Calculated properties

DFT (r2SCAN) gives L10 PtZn in P4/mmm a ρλ along the worst axis of 13.0 ×10⁻¹⁶ Ω m².